[r2SCAN+rVV10] La0.49Hf0.23Zr0.16Sc0.12O1.7 glass (remark: a learned potential made the glass): harmonic c_V at 500 K = 0.395 J/g·K, harmonic c_V at 600 K = 0.405 J/g·K
[r2SCAN with HSE06 band edges] Ba3ZnNb2O9 (space group P-3m1), Ba vacancy, site 2d at 1/3 2/3 0.34, in the growth that favours it most (remark: further charges may be stable): formation energy at the VBM for charge state +4 = 0.35 eV, formation energy at the VBM for charge state +3 = 0.69 eV, formation energy at the VBM for charge state +2 = 1.63 eV, formation energy at the VBM for charge state +1 = 2.89 eV, formation energy at the VBM for charge state 0 = 3.80 eV, formation energy at the VBM for charge state -2 = 5.32 eV
[r2SCAN] Al22GdO34 (space group P-1, No. 2): bulk elastic modulus = 166 GPa
[r2SCAN] Cu2ScSr (space group P4/mmm, No. 123): Sr 4d projected DOS at the Fermi level (states/eV per Sr atom) = 1.10, Sc 3d projected DOS at the Fermi level (states/eV per Sc atom) = 1.21, Cu 3d projected DOS at the Fermi level (states/eV per Cu atom) = 0.11
[dielectric-dependent PBE0] a-InLaO3/gallium nitride interface (remark: a learned potential made the glass): calculated insulator bandgap E_g = 3.832 eV
[r2SCAN+SOC] FeZr3Sc3Sb2 (space group P-62m, No. 189): orbital magnetic moment of scandium with spins along c = -0.002 Bohr magnetons, Sc orbital moment for magnetization along the a axis = -0.003 Bohr magnetons
[r2SCAN] Na2CaPbO4 (space group P2/m): m* of holes at 18° from the normal to (100) = 2.4 mₑ, m_h* along b = 3.0 mₑ, hole effective mass at 18° from the c axis = 14 mₑ
[r2SCAN] 9R Na: C11 = 11.7 GPa, C12 = 7.5 GPa, C13 = 3.6 GPa, C33 = 15.9 GPa, C44 = 2.7 GPa, C14 = 0.8 GPa
[PET-MAD-S 1.6 (machine-learned potential)] Ga2Cu4Zr3 (space group P-62m, No. 189) (remark: without LO-TO splitting): highest optical phonon frequency at Γ = 245 1/cm
[r2SCAN+rVV10] Ga2Sr8O (space group C2/m, No. 12): atomic volume = 39.0 Å^3/atom
[r2SCAN] RuCr2V (space group F-43m, No. 216): saturation magnetic polarisation J_s = 0.23 T, spin polarization at the Fermi level = 83 %
[r2SCAN] rhombohedral Zn17Dy2: unscreened free-carrier plasma energy ħω_p = 4.46 eV, minimum unscreened plasma energy over polarizations = 4.37 eV, ħω of the lowest plasmon = 12.70 eV, negative of the ratio of the real to the imaginary part of the permittivity at 633 nm = 0.01, total solar absorptance of an opaque surface = 35 %, T_vis of a 10 nm film = 14 %